DFT results

* Sr3NbON3 in R3m, temperature: 600, bands: hse06, doping: 21: r2SCAN's bands fitted to HSE06's (with spin-orbit coupling) HSE06+SOC band gap of the bands used (negative for band overlap) 2.48 eV
* B2 TiRu in No. 221: DFT (PBEsol) density ρ 8.751 g/cc, average nearest-neighbor distance ⟨dNN⟩ 2.638 angstrom, lattice parameter a 3.046 angstrom, average Ti-site bond length (8 nearest neighbors) 2.638 angstrom; vs experiment: a = 3.06 Å (CsCl type)